Computed values

| compound | symmetry | functional | remark | result |
|---|---|---|---|---|
| La2YSnSb | Pmc21 | PET-MAD-S 1.6 (machine-learned potential) | - | volume of the unit cell 322.2 Å³; number of atoms in the cell 10 |
| AlB₃As₄ | Imm2, #44 | PET-MAD-S 1.6+D3(BJ) (machine-learned potential) | doubtful: it relaxed to a cell whose proportions differ from the given one's by over 8% | volume of the unit cell 331.7 Å³; number of atoms in the cell 16; volume per atom 20.73 Å³ |
| Ta₂Ag intermetallic | I4/mmm, #139 | BEEF-vdW | - | volume of the unit cell 109.1 Å³; number of atoms in the cell 6 |
| TmZn₁₂ intermetallic | I4/mmm, #139 | r²SCAN | - | volume of the unit cell (26 atoms) 388.2 Å³ |
| B₈P₄Br₆ | P1̄, #2 | r²SCAN+rVV10 | - | volume of the unit cell 424.1 Å³; number of formula units Z 1 |
| NiSc intermetallic | Pm3̄m, #221 | BEEF-vdW | - | volume of the unit cell 31.96 Å³; number of atoms in the cell 2 |
| BaSr₂PtO₆ (barium strontium platinum oxide) | P2₁/c, #14 | r²SCAN | - | volume of the unit cell (20 atoms) 314.0 Å³ |
| Al5As4P | I-4 | PET-OMAD-S (machine-learned potential) | - | volume of the unit cell 447.4 Å³; number of atoms in the cell 20 |
| CoCu₅ intermetallic | Cmmm, #65 | vdW-DF2 | - | volume of the unit cell (Z = 2) 155.5 Å³ |
| BSe | R3̄m, #166 | DFT-LDA | doubtful: the cell may not be fully relaxed | volume of the unit cell (hexagonal axes) 187.4 Å³; number of atoms in the cell 12 |
| TiWCo₆Al₄ intermetallic | Pmmm, #47 | r²SCAN | - | volume of the unit cell (12 atoms) 145.5 Å³ |
| TiRhCuSn intermetallic | F4̄3m, #216 | GGA-PBEsol | - | volume of the unit cell 241.6 Å³; number of atoms in the cell 16; volume per atom 15.10 Å³ |
| Mg₂ZnHgSTe₃ | Pmm2, #25 | GGA-PBEsol | - | volume of the unit cell 234.4 Å³; number of atoms in the cell 8; volume per atom 29.31 Å³ |
| Zn₃Sb₂Se₆ | I4̄3m, #217 | r²SCAN | - | volume of the unit cell (Z = 4) 1280 Å³ |
| Y₃As₄ (yttrium arsenide) | I4̄3d, #220 | GGA-PBEsol | - | volume of the unit cell (Z = 4) 613.7 Å³ |
| Pb₃CdSSe₃ | Cm, #8 | MACE-MPA-0 (machine-learned potential) | - | volume of the unit cell 443.3 Å³; number of atoms in the cell 16 |
| Zr₃Cu₂Al intermetallic | P4/mmm, #123 | r²SCAN | - | volume of the unit cell 107.5 Å³; number of formula units Z 1 |
| C15 TiCo₂ | Fd3̄m, #227 | MS-PBEl | - | volume of the unit cell (24 atoms) 284.9 Å³ |
| Co3AgPt2Sb6 | R-3 | r²SCAN | - | volume of the unit cell (hexagonal axes, Z = 3) 679.3 Å³ |
| InGa3AsSb3 | P3m1 | SevenNet-0 (machine-learned potential) | - | volume of the unit cell (8 atoms) 239.5 Å³ |
| Ga4AlSb5 | I-4 | GGA-PBEsol | - | volume of the unit cell 574.1 Å³; number of formula units Z 2; volume per atom 28.71 Å³ |
| AuAl | P63/mcm | GGA-PBEsol | - | volume of the unit cell 223.0 Å³; number of atoms in the cell 12 |
| MnCoNi intermetallic | P3m1, #156 | PET-OMat-S (machine-learned potential) | - | volume of the unit cell 31.92 Å³; number of atoms in the cell 3 |
| Ba₃Au₄Si₄ (barium gold silicide) | C2/m, #12 | r²SCAN | - | volume of the unit cell (Z = 2) 537.0 Å³ |